When a two-dimensional structure of HfS2Se2Sn in P2/m, monoclinic (3L) is calculated with PET-OMAD-S+D3(BJ) (machine-learned potential), the cleavage energy is 0.61 J/m2.
When ordered Rb0.75K0.25H in Pm-3m, cubic is calculated with DFT-PBEsol, the electron band mass is 0.50 m_0.
When B2 ruthenium monoaluminide is calculated with MS2, the density of electronic states g(E) within roughly 0.2 eV on either side of the Fermi level is 0.771 states/eV per atom and the ⟨v_F⟩ is 5.641 10⁵ m/s.
When AlNTi2 in P6_3/mmc, hexagonal is calculated with DFT-PBE, the density of electronic states g(E) within roughly 0.2 eV on either side of the Fermi level is 0.478 states/eV per atom.
We ran PBE+D3 on the (11-20) surface of magnesium germanium nitride (MgGeN2) in P3m1, trigonal (4.9 Å thick) (remark: doubtful: it includes the strain energy of another functional's geometry) and found that its γ_surf is 1.55 J/m2.
When EuTl in Pm-3m, cubic is calculated with DFT-r2SCAN, the maximum on-site magnetic moment is 6.93 μB, the magnetization is 0.00 T, the magnitude of the spin polarization at the Fermi level is 0.0 % and the lowest energy among non-FM spin configurations, referenced to FM is -11 meV per magnetic atom.
We ran DFT-r2SCAN on CN2Nb2W in P3m1, trigonal and found that its product of resistivity and electron mean free path along the c direction is 75.28 10⁻¹⁶ Ω m².
When ordered K0.25Na0.75I in Pm-3m, cubic is calculated with DFT-PBE, the ⟨ε_∞⟩ is 3.172, the directionally averaged long-wavelength refractive index is 1.781 and the n_e − n_o is 0.000.
We ran PET-OMAD-S (machine-learned potential) on MgZnO2 in R-3m (-1.5% biaxial strain in the (11-20) plane) and found that its Tr(κ_L)/3 at room temperature is 11.57 W/mK, its phonon thermal conductivity κ_ph in the plane normal to c at room temperature is 12.48 W/mK, its lattice contribution to the c-axis thermal conductivity at room temperature is 9.750 W/mK and its average κ_L at room temperature (isotopically pure) is 11.90 W/mK.
When SrRh2 in Fd-3m is calculated with DFT-PBEsol, the density of electronic states g(E) within roughly 0.2 eV on either side of the Fermi level is 1.130 states/eV per atom, the direction-averaged ω_p is 4.199 eV and the ⟨ρλ⟩ (orientational average) is 9.546 10⁻¹⁶ Ω m².
We ran r2SCAN+rVV10 on AlMn2O6Rb in R-3, rhombohedral and found that its bulk elastic modulus is 76 GPa.
When C15 Al2Sc in Fd-3m, cubic is calculated with r2SCAN+SOC (remark: doubtful), the density of electronic states g(E) within roughly 0.4 eV on either side of the Fermi level is 0.500 states/eV per atom.
We ran DFT-r2SCAN on Ca3Sc5Al4 in P4/mmm and found that its density is 2.54 g/cm^3, its energy relative to competing phases is 75 meV per atom, its energy of cohesion is 3.65 eV per atom and its D(E_F) is 0.50 per eV per atom.
We ran DFT-r2SCAN on CaGa2GeO6 in P2_1/c, monoclinic and found that its r2SCAN-calculated ε_inf is 3.53.
We ran DFT-r2SCAN on AgAuLa in Pnma, orthorhombic and found that its density is 10.23 g/cm^3, its energy of cohesion is 4.03 eV per atom and its D(E_F) is 0.799 per eV per atom.
We ran DFT-PBEsol on YCd in Pm-3m and found that its bulk elastic modulus is 64 GPa.
We ran r2SCAN+rVV10 on Cl2HgO2Pb2 in C2/m, monoclinic and found that its net spin moment is 0.00 μB per atom.
When Ge2N4Sn in P2_1/m, monoclinic is calculated with PBEsol+D3(BJ) (remark: doubtful: it includes the strain energy of another functional's geometry), the heat of formation is -0.06 eV per atom.
We ran DFT-r2SCAN on GeMgNiO4 in Imma, orthorhombic and found that its atomic volume is 10.3 A^3/atom.
When Ti2NbCN2 in I4/mmm is calculated with DFT-PBEsol, the minimum optical phonon frequency ω_min at the Γ point (imaginary modes negative) is 208.5 cm-1, the phonon contribution to the basal-plane electrical resistivity at room temperature is 14.58 micro-ohm cm, the phonon-limited resistivity along the c axis at room temperature is 29.51 micro-ohm cm, the electron-phonon interaction constant lambda is 0.581 and the conduction-electron mean free path at room temperature is 5.036 nm.
When triiron tetraoxide (Fe3O4) in Imma, orthorhombic is calculated with r2SCAN+U, the calculated smallest direct gap is 0.61 eV.
We ran r2SCAN+rVV10 on CsHf2LuO6 in P-1, triclinic and found that its density is 7.33 g/cm^3 and its energy relative to competing phases is 37 meV per atom.
When Ca4K2O16Si4U in P-1, triclinic is calculated with DFT-r2SCAN, the static relative permittivity is 8.8.
When CuFeGe2Nd in I-4m2, tetragonal is calculated with DFT-r2SCAN, the heat of formation is -0.50 eV per atom.